Simulation summary

Formula	Space group	Method	Result
MnSn2(BO3)2	C2/m	r²SCAN+U+rVV10	effective hole mass parallel to a 2.4 m_0; effective hole mass parallel to b 4.8 m_0; mh* (⊥ ab plane) 10 m_0
Tl5IF4	C2/m	r²SCAN+rVV10	effective hole mass parallel to b 0.36 m_0
CsCdScSe3 (cesium cadmium scandium selenide)	P21/m	r²SCAN+rVV10	effective mass of holes at an angle of 7° to [101] 0.61 m_0; effective hole mass parallel to b 1.1 m_0; [10−1] hole mass 3.5 m_0
Mn3Fe5O12	P1	r²SCAN+U	c-axis hole mass mh,c 13 m_0
C4H14O6P2Sn	P21/c	r²SCAN+rVV10	effective mass of holes at 2° to the a-axis 2.7 m_0; mh at 2° to the (001) plane normal 16 m_0
FeAuBr4 (iron gold bromide)	P-42c	r²SCAN+U+rVV10	m* of holes parallel to the (001) plane 2.7 m_0; c-axis hole mass mh,c 1.4 m_0
LiMn2GeO6	P1	r²SCAN+U	effective mass of holes at 9° to the ac-plane normal 1.5 m_0; effective mass of holes at an angle of 11° to [10−1] 4.0 m_0; effective mass of holes at an angle of 16° to [101] 4.3 m_0
C24H30CdN4O10S2	C2	r²SCAN+rVV10	effective hole mass parallel to b 11 m_0; mh at 4° to the (001) plane normal 19 m_0; effective mass of holes at 4° to the a-axis 44 m_0
rubicline (AlRbSi3O8)	-	DFT-r2SCAN	effective mass of holes at an angle of 7° to [111] 3.4 m_0; effective mass of holes at an angle of 10° to [1−1−1] 14 m_0
InGeAsS	P3m1	r²SCAN+rVV10	m* of holes parallel to the (001) plane 1.1 m_0; c-axis hole mass mh,c 0.15 m_0
NaMg4P3 (sodium magnesium phosphide)	R-3m	DFT-r2SCAN	m* of holes parallel to the (001) plane 0.92 m_0; c-axis hole mass mh,c 4.9 m_0
CrCoGe (chromium cobalt germanide)	Pnma	DFT-r2SCAN	c-axis hole mass mh,c 1.3 m_0; effective hole mass parallel to a 1.6 m_0; effective hole mass parallel to b 2.0 m_0
Cs4Sb2S5	Cm	r²SCAN+rVV10	hole effective mass mh* at 5° from the (100) normal 2.3 m_0; effective hole mass parallel to b 4.2 m_0; mh at 5° to [001] 6.4 m_0
NaLi2ScBr6 (sodium lithium scandium bromide)	C2	r²SCAN+rVV10	effective hole mass parallel to b 1.7 m_0; effective mass of holes at 4° to the a-axis 1.7 m_0; mh at 4° to the (001) plane normal 11 m_0
VRbCs2OF5	I4mm	r²SCAN+U	m* of holes parallel to the (001) plane 39 m_0
Bi2GdO4I	P4/mmm	DFT-r2SCAN	m* of holes parallel to the (001) plane 0.52 m_0
TiCs2I2Br4	I4/mmm	r²SCAN+rVV10	m* of holes parallel to the (001) plane 1.8 m_0; c-axis hole mass mh,c 0.78 m_0
GeF4 (germanium tetrafluoride)	I4/mmm	r²SCAN+rVV10	m* of holes parallel to the (001) plane 2.4 m_0; c-axis hole mass mh,c 4.8 m_0
SrAlSb2 (strontium aluminum antimonide)	C2/c	r²SCAN+rVV10	effective hole mass parallel to b 0.39 m_0; effective hole mass parallel to a 0.45 m_0; mh* (⊥ ab plane) 7.1 m_0
AgCdRhF6	P42nm	DFT-r2SCAN	m* of holes parallel to the (001) plane 13 m_0; c-axis hole mass mh,c 7.2 m_0
Hf2NiPdSn2	Pm	DFT-r2SCAN	effective hole mass parallel to b 0.57 m_0; effective mass of holes at 3° to the a-axis 0.81 m_0; mh at 3° to the (001) plane normal 3.2 m_0
RbNa2PmI6 (rubidium sodium promethium iodide)	R3	r²SCAN+rVV10	m* of holes parallel to the (001) plane 5.8 m_0; c-axis hole mass mh,c 6.7 m_0
Dy(IO3)3·2H2O	P-1	r²SCAN+rVV10	effective mass of holes at 11° to the a-axis 2.9 m_0; effective hole mass along a direction 8 degrees from the crystallographic b axis 13 m_0; mh at 3° to the (001) plane normal 44 m_0
Na2Cu2US4 (sodium copper uranium sulfide)	C2/m	DFT-r2SCAN	effective hole mass parallel to b 0.52 m_0